Simulation summary

* Mg2RhGeSi (space group C2/m): r2SCAN real part of the relative permittivity at 633 nm 0.88, imaginary permittivity ε″ at 633 nm 15
* Mg5Zn (space group Amm2): r2SCAN real part of the relative permittivity at 633 nm -36, imaginary permittivity ε″ at 633 nm 13
* Mn3ZnC (space group Pm-3m): r2SCAN real part of the relative permittivity at 633 nm 5.2, imaginary permittivity ε″ at 633 nm 16
* CaSnAs (space group P4/nmm): r²SCAN+rVV10 real part of the relative permittivity at 633 nm 5.4, imaginary permittivity ε″ at 633 nm 9.8
* SrNiP (space group P6_3/mmc): r2SCAN real part of the relative permittivity at 633 nm -0.38, imaginary permittivity ε″ at 633 nm 6.7
* Sc3Cu2Ga2 (space group Immm): r2SCAN real part of the relative permittivity at 633 nm -5.3, imaginary permittivity ε″ at 633 nm 13
* La6Ge2SiSe3 (space group C2/m): r²SCAN+rVV10 real part of the relative permittivity at 633 nm 5.0, imaginary permittivity ε″ at 633 nm 7.7
* Sc3GaC (space group Pm-3m): r2SCAN real part of the relative permittivity at 633 nm 14, imaginary permittivity ε″ at 633 nm 14
* TiPtCu2Zn (space group P2_1/m): r2SCAN real part of the relative permittivity at 633 nm 0.22, imaginary permittivity ε″ at 633 nm 25
* Ca6ZnAl (space group I4/mmm): r2SCAN real part of the relative permittivity at 633 nm -9.2, imaginary permittivity ε″ at 633 nm 5.3
* PtSn4 (space group P4/nbm): r2SCAN real part of the relative permittivity at 633 nm -15, imaginary permittivity ε″ at 633 nm 33
* Hf4ZnC2Bi (space group P-6m2): r2SCAN real part of the relative permittivity at 633 nm -6.9, imaginary permittivity ε″ at 633 nm 16